With HSE06 + spin-orbit coupling, we obtain for electrons in MgCd2Te3 (Cc) a Seebeck coefficient at 900 K and a carrier concentration of 1e+18 cm⁻³ of -387 μV K⁻¹, a Seebeck coefficient at 900 K and a carrier concentration of 1e+19 cm⁻³ of -200 μV K⁻¹ and a Seebeck coefficient at 900 K and a carrier concentration of 1e+20 cm⁻³ of -71 μV K⁻¹.

Calculations on electrons in HfO6Ti2 (C2/m) with r2SCAN + spin-orbit coupling yield a Seebeck coefficient at 900 K and a carrier concentration of 1e+18 cm⁻³ of -761 μV K⁻¹, a Seebeck coefficient at 900 K and a carrier concentration of 1e+19 cm⁻³ of -563 μV K⁻¹, a Seebeck coefficient at 900 K and a carrier concentration of 1e+20 cm⁻³ of -366 μV K⁻¹ and a Seebeck coefficient at 900 K and a carrier concentration of 1e+21 cm⁻³ of -181 μV K⁻¹.

Calculations on holes in platinum pyrophosphate (PtP2O7) (P2_1/c) with HSE06 + spin-orbit coupling yield a Seebeck coefficient at 900 K and a carrier concentration of 1e+18 cm⁻³ of 747 μV K⁻¹, a Seebeck coefficient at 900 K and a carrier concentration of 1e+19 cm⁻³ of 549 μV K⁻¹ and a Seebeck coefficient at 900 K and a carrier concentration of 1e+20 cm⁻³ of 350 μV K⁻¹.

Calculations on holes in Ba2SSe3Si (P2_1/m) with HSE06 + spin-orbit coupling yield a Seebeck coefficient at 900 K and a carrier concentration of 1e+18 cm⁻³ of 688 μV K⁻¹, a Seebeck coefficient at 900 K and a carrier concentration of 1e+19 cm⁻³ of 490 μV K⁻¹, a Seebeck coefficient at 900 K and a carrier concentration of 1e+20 cm⁻³ of 293 μV K⁻¹ and a Seebeck coefficient at 900 K and a carrier concentration of 1e+21 cm⁻³ of 105 μV K⁻¹.